DFT results

Within r²SCAN with HSE06 band edges, a substitutional B impurity at the Ge site in GeSi$_{3}$ (P$\bar{4}$m2, no. 115) is found to have a (0/1−) level relative to the valence band maximum of 0.03 eV and a (0/1−) level's depth below the conduction band minimum of 0.90 eV.
BaLuHO2 (P3221) was studied in r²SCAN, where its principal component of the electric field gradient at the hydrogen site equals 0.42 ×10²¹ V/m², its η$_{Q}$(H) equals 0.12, its modulus of the hydrogen nuclear quadrupole coupling e²Qq/h equals 0.029 MHz and its highest ν$_{NQR}$(H) equals 0.023 MHz.
Within r²SCAN+rVV10, the Pm$\bar{3}$m YMg(110)/F$\bar{4}$3m GaN(110) interface is found to have a shortest interfacial contact distance of 2.06 angstrom and a dipole potential step across the interface of -0.981 eV.
Within r²SCAN, Pt$_{2}$Ga (Fm$\bar{3}$m, no. 225) is found to have an elastic shear modulus of 50.6 GPa, a modulus of elasticity of 140 GPa, a Poisson's ratio σ of 0.38, a calculated density of 15.5 g/cm^3, a bulk modulus B of 192 GPa and a universal elastic anisotropy index of 0.14.
Within HSE06, Li on Cd's site in HgCd2S3 (Cc) (site 4a at 0.5 0.08 0.5) is found to have a (1+/1−) level relative to the valence band maximum of 0.30 eV and a (1+/1−) level's depth below the conduction band minimum of 1.22 eV.
Within r²SCAN+SOC, V$_{2}$Pt$_{9}$Ga (P4/mmm, no. 123) is found to have a m$_{L}$(V) with spins along the c direction of 0.038 Bohr magnetons and a m$_{orb}$(V) for M ∥ a of 0.037 Bohr magnetons.
Within r²SCAN+rVV10, Ag$_{4}$Br$_{5}$F$_{2}$ (C2/m, no. 12) is found to have a silver 4d occupation number per atom of 9.7, a mean energy of the filled silver 4d states measured from the Fermi level of -2.94 eV, a bromine 4p occupation number per atom of 5.3, a mean energy of the filled bromine 4p states measured from the Fermi level of -2.66 eV, a fluorine 2p occupation number per atom of 5.7 and a mean energy of the filled fluorine 2p states measured from the Fermi level of -3.57 eV.
Within r²SCAN, Pd5ZnBi (P4/mmm) (+2% biaxial strain in the (001) plane) (remark: doubtful) is found to have a density of states within about 0.2 eV of the Fermi energy of 0.574 states/eV per atom and a strain energy per atom of 4.273 meV atom⁻¹.
NiGaCr$_{4}$Se$_{8}$ (F$\bar{4}$3m, no. 216) was studied in r²SCAN, where its bulk modulus K equals 76 GPa.
the Fm$\bar{3}$m ThP(100)/I$\bar{4}$2m Cu$_{2}$WS$_{4}$(001) interface was studied in r²SCAN+rVV10, where its shortest interfacial contact distance equals 2.87 angstrom and its dipole potential step across the interface equals -1.52 eV.
Within PBEsol+DMFT, PtRh (P$\bar{6}$m2, no. 187) is found to have a largest lasting magnetic moment of any d shell in the paramagnetic regime of 0.264 Bohr magnetons, a maximum equal-time d-shell moment of 1.323 Bohr magnetons and a quasiparticle mass enhancement factor m*/m$_{b}$ of 1.202.
Within r²SCAN, BaCuAl$_{6}$ (P4/mmm, no. 123) is found to have an interband part of Im ε(ω) at a photon energy of 0.5 eV of 48, an interband part of Im ε(ω) at a photon energy of 0.75 eV of 40, an interband part of Im ε(ω) at a photon energy of 1 eV of 22, an interband part of Im ε(ω) at a photon energy of 1.25 eV of 23, an interband part of Im ε(ω) at a photon energy of 1.5 eV of 23 and an interband part of Im ε(ω) at a photon energy of 2 eV of 28.
Within r²SCAN+rVV10 and r²SCAN, AgAlSe$_{2}$ (P$\bar{4}$m2, no. 115) is found to have an electron Fröhlich parameter α$_{e}$ of 0.341, an e⁻ polaron binding energy of 12 meV, a polaronic electron mass of 0.17 mₑ, a hole Fröhlich parameter α$_{h}$ of 0.793, an E$_{b}$ (hole polaron) of 28 meV and a polaron-renormalised hole mass of 1.1 mₑ.
amorphous In$_{3}$SbTe$_{2}$ was studied in r²SCAN+rVV10 (remark: a learned potential made the glass), where its specific heat capacity in the harmonic approximation at 500 K equals 0.206 J/g·K and its specific heat capacity in the harmonic approximation at 600 K equals 0.206 J/g·K.
AgB$_{2}$O$_{4}$ (I$\bar{4}$2d, no. 122) was studied in r²SCAN and HSE06, where its highest polar LO phonon frequency equals 1172 1/cm.
a (110)-oriented Al$_{2}$PAs surface (I$\bar{4}$2d, no. 122) (7.9 Å thick film) was studied in MACE-MPA-0 (machine-learned potential), where its specific surface energy equals 0.73 J m⁻².
Within GGA-PBEsol, a neutral O vacancy (site 2 of 4) in MgCu2P2O8 (C2) (52-atom cell) is found to have a calculated maximum gap around the Fermi energy of 2.531 eV and a calculated energy gap between occupied and unoccupied states of 0.000 eV.
RbGeCl$_{3}$ (Pmn2$_{1}$, no. 31) was studied in GGA-PBEsol (remark: without LO-TO splitting), where its ω$_{max}$(Γ) equals 290 1/cm.
Within HSE06, Ra$_{3}$MgNb$_{2}$O$_{9}$ (P$\bar{3}$m1, no. 164) is found to have a calculated band-gap energy of 4.30 eV.
a (101)-oriented PtAu$_{4}$ surface (I4/m, no. 87) (6.9 Å thick film) was studied in AM05 (remark: doubtful: it includes the strain energy of another functional's geometry), where its specific surface energy equals 1.70 J m⁻².
a (10$\bar{1}$0)-oriented LaSiO$_{3}$F surface (P$\bar{6}$2c, no. 190) was studied in r²SCAN, where its E$_{vac}$ − E$_{VBM}$ equals 6.21 eV.
AmGe(PO$_{4}$)$_{2}$ (C2/m, no. 12) was studied in r²SCAN, where its americium site moment equals 6.45 Bohr magnetons.
Sn$_{2}$GeF$_{6}$ (P$\bar{1}$, no. 2) was studied in r²SCAN, where its ν of the strongest IR band equals 360 1/cm, its absolute infrared intensity of the most intense band equals 619 km/mol, its infrared intensity sum equals 3565 km/mol and its highest polar LO phonon frequency equals 555 1/cm.
Within LDA, Pb$_{3}$CdSe$_{2}$Te$_{2}$ (R3m, no. 160) (remark: doubtful: it includes the strain energy of another functional's geometry) is found to have an E$_{form}$ of -0.41 eV per atom.
Within GGA-PBEsol, a neutral La vacancy defect in La$_{2}$AuZnSi$_{2}$ (P$\bar{6}$m2, no. 187) (relative to the pure elements, supercell of 24 atoms) is found to have a defect formation enthalpy ΔH$_{f}$ of 3.88 eV.
MgGeSb2 (I-42d) (temperature: 900, bands: hse06, carriers: electrons, doping: 19) was studied in phonons at Γ and the response to a field (r²SCAN+rVV10), where its AMSET input static dielectric constant ε$_{0}$ equals 14.4 and its effective polar phonon energy equals 27 meV.
Within r²SCAN, Rb2Hg7 (P-3m1) is found to have a TCR at 300 K of 0.33 % per K, an electrical resistivity at 77 K of 18 μΩ-cm, a resistivity of a 8 nm nanowire along the most favorable of the three axes at 300 K of 99 μΩ-cm, an electronic mean free path λ at T = 300 K weighted by contribution to the current of 4.3 nm, a Drude scattering time τ at 300 K of 5.4 fs and a κ$_{e}$ (Wiedemann–Franz, 300 K) of 10 W/m-K.
Li$_{3}$AlMo$_{2}$O$_{6}$(AsO$_{4}$)$_{2}$ (P$\bar{1}$, no. 2) was studied in r²SCAN, where its mean atoms-in-molecules (AIM) charge on Li equals 0.92 e, its mean atoms-in-molecules (AIM) charge on Al equals 2.61 e, its mean atoms-in-molecules (AIM) charge on Mo equals 2.83 e, its mean atoms-in-molecules (AIM) charge on As equals 2.85 e and its mean atoms-in-molecules (AIM) charge on O equals -1.20 e.
Within r²SCAN, LiTi2(PO4)3 (R-3c) (remark: without LO-TO splitting) is found to have an ω$_{max}$(Γ) of 1217 1/cm.
Within HSE06+SOC, Cd$_{3}$Se$_{2}$S (Cc, no. 9) is found to have an intrinsic σ/τ at 900 K of 0.00025 ×10¹⁸ per Ω m s.
Within r²SCAN+rVV10, Sr$_{5}$P$_{3}$ (C2/m, no. 12) is found to have a mean Sr Bader volume of 23.2 Å^3 and a mean P Bader volume of 42.6 Å^3.
CdBeSe$_{2}$ (Pna2$_{1}$, no. 33) was studied in r²SCAN, where its largest squared electromechanical coupling factor for thickness-shear vibration equals 0.6 %, its largest thin-film piezoelectric coefficient e$_{31}$,f equals 0.17 C m⁻² and its (e$_{31}$,f²/ε)_max equals 0.3 GPa.